Computed values

2H-MoS2 [P63/mmc]
functional: r2SCAN
directionally averaged high-frequency permittivity: 11.70
average static dielectric constant: 11.8
mean polar phonon frequency: 49 meV
average phonon energy: 37 meV
lab value: electronic permittivity 15.2 (2H, in the basal plane, infrared reflectivity), static permittivity 15.4 (2H, in the basal plane, infrared reflectivity)

α-GeTe
functional: r²SCAN+rVV10 and r²SCAN
directionally averaged high-frequency permittivity: 37.41
lab value: electronic permittivity 36 (295 K)